formula, space group, method, result
CrMnO4Zn, C2221, r2SCAN, unit cell volume 585.8 Å³; number of atoms in the cell 56
half-Heusler TiNiSn, F-43m, vdW-DF2, conventional cell volume (12 atoms) 225.5 Å³